Computed values

When pyrite-type MgSe2 is calculated with GGA-PBEsol, the unit cell volume (Z = 4) is 265.0 Å³ and the volume per atom is 22.08 Å³.
When TiCu4S4 (space group I-42m, tetragonal) is calculated with HSE, the volume of the conventional unit cell (Z = 2) is 318.8 Å³.
We ran r²SCAN on TiSiC2 (space group P3m1, trigonal) and found that its conventional cell volume (8 atoms) is 93.45 Å³.
We ran r²SCAN on NaCdP (space group P63/mmc) and found that its unit-cell volume is 135.7 Å³, its number of formula units Z is 2 and its volume per atom is 22.61 Å³.